Calculated properties

At the r²SCAN level, Li2AgBi (space group F-43m) shows an energy of formation of -0.39 eV per atom.